First-principles data

We ran r²SCAN with HSE06 band edges on Zn on Al's site in ZnAl2S4 (Fd-3m) (remark: further charges may be stable) and found that its number of unpaired electrons in the 0 charge state is 1 and its number of unpaired electrons in the -1 charge state is 0.00.
We ran r²SCAN with HSE06 band edges on a nitrogen-on-sulfur antisite defect in cubic Zn₄P₆N₁₂S (No. 217) and found that its number of unpaired electrons in the 0 charge state is 1 and its number of unpaired electrons in the -1 charge state is 0.00.